formula	space group	theory	result
La2Zr2O5S2	I4/mmm	r²SCAN	cell volume (Z = 2) 396.0 Å³
Tb3GeCoSe7	P63	GGA-PBE	cell volume 564.7 Å³; number of atoms in the cell 24
Cs2Sn2Cl3Br3	P4mm	PBE+D3	cell volume 371.0 Å³; number of formula units Z 1
Rh-Ru compound RhRu4	R-3m	GGA-PBEsol	cell volume (hexagonal axes) 200.9 Å³; number of formula units Z 3; volume per atom 13.39 Å³
CsPd3Te2 (cesium palladium telluride)	R-3m	r²SCAN+rVV10	cell volume (hexagonal axes) 527.8 Å³; number of formula units Z 3
Ti3GeO8	Cmmm	rigid-ion Morse (force field)	cell volume 244.6 Å³; number of formula units Z 2
fcc indium	-	WC	cell volume (4 atoms) 104.3 Å³
Mg2Cd4S4TeSe	Cm	r²SCAN	cell volume 637.6 Å³; number of atoms in the cell 24
Y-Zn-Ga compound Y3ZnGa2	P4/mmm	GGA-PBEsol	cell volume 131.3 Å³; number of formula units Z 1
DyAcSi	Pnma	r²SCAN	cell volume (12 atoms) 355.6 Å³
Ga2V3O8 (gallium vanadium oxide)	Cmce	r²SCAN	cell volume 553.8 Å³; number of formula units Z 4
Mg3V2O8 (magnesium orthovanadate)	I-4	r²SCAN+U	cell volume 887.6 Å³; number of atoms in the cell 78
Zr5Al3C2 (zirconium aluminum carbide)	Pmma	r²SCAN	cell volume 692.0 Å³; number of atoms in the cell 40
Ca2Mg2ZrN4	R-3m	GGA-PBEsol	cell volume (hexagonal axes) 349.4 Å³; number of formula units Z 3
MgZnAl4Te8 (magnesium zinc aluminum telluride)	F-43m	MACE-MPA-0 (machine-learned potential)	cell volume 1610 Å³; number of formula units Z 4
Hf2Zr2Ta3NbSn4	C2	r²SCAN+D3(BJ)-ATM	cell volume 499.3 Å³; number of formula units Z 2
In2GaN3	P3m1	PET-OMat-S+D3(BJ) (machine-learned potential)	cell volume (6 atoms) 86.02 Å³
CsRb2Ag3As2 (cesium rubidium silver arsenide)	R-3m	r²SCAN	cell volume (hexagonal axes) 741.3 Å³; number of atoms in the cell 24
Co-Ni-Ag compound CoNi4Ag3	Cmmm	r²SCAN	cell volume 209.7 Å³; number of formula units Z 2
ScAlTiO5 (scandium aluminum titanium oxide)	P4/nmm	r²SCAN	cell volume (Z = 2) 190.6 Å³
SiSnO4	P-4m2	WC	cell volume 63.04 Å³; number of atoms in the cell 6; volume per atom 10.51 Å³
Cs2NaTbCl6 (cesium sodium terbium chloride)	Fm-3m	PBEsol+U+D3(BJ)	cell volume 1161 Å³; number of formula units Z 4
Ga4AlAs3Sb2	Cm	DFT-LDA	cell volume 491.8 Å³; number of formula units Z 2
Rb2CaMgSb2 (rubidium calcium magnesium antimonide)	P-4m2	r²SCAN	cell volume 224.7 Å³; number of formula units Z 1
hexagonal InGaO3	P63/mmc	r²SCAN	cell volume (Z = 2) 115.0 Å³
YSiGe	P63/mmc	GGA-PBEsol	cell volume 118.9 Å³; number of formula units Z 2
Sb2STe2	Cm	rev-vdW-DF2	cell volume 590.4 Å³; number of atoms in the cell 20
Lu3ScHf2C4 (lutetium scandium hafnium carbide)	C2	PET-MAD-S 1.6 (machine-learned potential)	cell volume (20 atoms) 326.4 Å³
Zr-Ni-Ir compound ZrNiIr	P63/mmc	r²SCAN	cell volume (6 atoms) 89.76 Å³
NbSe2I2	C2/m	r²SCAN+D4	cell volume 617.6 Å³; number of formula units Z 4
NaBiW2O8	I-4	r²SCAN	cell volume (24 atoms) 317.6 Å³
Ti2C (dititanium carbide)	P-3m1	HSEsol	cell volume (Z = 1) 38.44 Å³